Simulation summary

compound; space group; theory; result
TlV2SbO8; Pnma; r²SCAN; "EFG Vzz (Tl) -4.59 ×10²¹ V/m²; EFG asymmetry parameter η at the Tl site 0.46; EFG Vzz (Sb) 1.24 ×10²¹ V/m²; EFG asymmetry parameter η at the Sb site 0.25; size of the Sb NMR quadrupolar coupling CQ 16.2 MHz; highest nuclear quadrupole resonance frequency of antimony 4.81 MHz"
Ba2Au2SbAs; P-6m2; r2SCAN+rVV10; "EFG Vzz (Ba) -1.72 ×10²¹ V/m²; EFG asymmetry parameter η at the Ba site 0.00; size of the Ba NMR quadrupolar coupling CQ 9.82 MHz; highest nuclear quadrupole resonance frequency of barium 4.91 MHz; EFG Vzz (Sb) -22.0 ×10²¹ V/m²; EFG asymmetry parameter η at the Sb site 0.00"